Simulation summary

Within DFT-PBEsol, Zr$_{4}$BN (space group No. 74) is found to have a heat of formation of -0.9 eV per atom. Within r2SCAN+rVV10 with HSE06 band edges, P63/mmc MoS2(0001) on P212121 BaGeO3(001) is found to have a valence band lineup (MoS$_{2}$ measured from BaGeO$_{3}$) of 1.36 eV and a conduction band lineup (MoS$_{2}$ measured from BaGeO$_{3}$) of -2.70 eV. Within DFT-r2SCAN, Zn$_{6}$Ga (space group No. 148) is found to have a small-sphere absorption in water over the 400–700 nm range of 4.5 μm²/μm³ and a small-sphere absorption in water over the 700–1350 nm range of 2.0 μm²/μm³. Within r2SCAN+SOC, CaIr$_{2}$B$_{2}$ (space group No. 70) (remark: The undoped crystal's own electrons and holes change the coefficient by 10 μV/K or more up to 10²¹ per cm³ at 300 K, up to 10²¹ at 600 K and up to 10²¹ at 900 K, and the second set's often at heavier doping and lower temperature too. Those values hang on the overlap, and on giving electrons and holes the same relaxation time. r2SCAN can close a real gap. HSE06 gives these bands no gap) is found to have an undoped conductivity σ along lattice vector a divided by scattering time τ at 300 K of 90 ×10¹⁸ per Ω m s, an undoped conductivity σ along lattice vector a divided by scattering time τ at 600 K of 91 ×10¹⁸ per Ω m s, an undoped conductivity σ along lattice vector a divided by scattering time τ at 900 K of 93 ×10¹⁸ per Ω m s, an intrinsic b-axis conductivity per unit relaxation time (σ$_{b}$/τ) at T = 300 K of 180 ×10¹⁸ per Ω m s, an intrinsic b-axis conductivity per unit relaxation time (σ$_{b}$/τ) at T = 600 K of 180 ×10¹⁸ per Ω m s and an intrinsic b-axis conductivity per unit relaxation time (σ$_{b}$/τ) at T = 900 K of 180 ×10¹⁸ per Ω m s. Within DFT-r2SCAN, Pt$_{2}$Cu$_{3}$Au$_{3}$ (space group No. 6) (Pm order with 43% unlike pairs) (remark: doubtful: two programs disagree under PBEsol) is found to have an index of refraction n for 193 nm light of 1.467. Within DFT-HSE06, NiPd$_{3}$O$_{8}$ (space group No. 166) is found to have a calculated bandgap of 2.9 eV. Within DFT-r2SCAN, KHfF$_{5}$ (space group No. 71) is found to have an energy above the ground-state hull of 75 meV atom⁻¹, an E$_{coh}$ per atom of 5.45 eV per atom, a D$_{calc}$ of 3.70 g/cm³ and a formation energy per atom including spin-orbit coupling of -3.786 eV per atom. BaPm$_{2}$PtO$_{5}$ (space group No. 127) was studied in DFT-r2SCAN, where its m$_{e}$* (∥ ab) equals 0.70 m0 and its c-axis electron effective mass equals 0.97 m0. Within DFT-r2SCAN, Sr$_{6}$(O$_{2}$)$_{7}$ (space group No. 2) is found to have a D$_{calc}$ of 4.19 g/cm³, an energy relative to the most stable decomposition products of 63 meV atom⁻¹ and an E$_{coh}$ per atom of 4.35 eV per atom. Within HSE06+D3, Sn$_{8}$Ge(SCN)$_{7}$NSF$_{8}$ (space group No. 8) is found to have a heat of formation of -0.5 eV per atom. Within DFT-HSE06, the SrMgCoF$_{6}$ (10$\bar{1}$2) surface (space group No. 163) (outermost layer 2 F, subsurface 2 F and MgCo, from the bulk band edges) is found to have a surface EA of 2.0 eV. WSi2N4 on WSeTe was studied in HSE06 with r2SCAN's spin-orbit shift, where its calculated energy gap of WSeTe equals 1.49 eV and its calculated energy gap of WSi$_{2}$N$_{4}$ equals 2.73 eV.